{"formula": "PrAu2Si2", "sg": "I4/mmm", "xc": "DFT-r2SCAN", "formation energy [eV/atom]": -0.66}
{"formula": "ZnAl2SiN4", "sg": "Pm", "xc": "DFT-PBEsol", "formation energy [eV/atom]": -1.12}
{"formula": "LaBiGa2O6", "sg": "R3", "xc": "DFT-HSE06", "formation energy [eV/atom]": -2.13}
{"formula": "perovskite YTiO3", "sg": "Pnma", "xc": "DFT-PBEsol", "formation energy [eV/atom]": -3.31}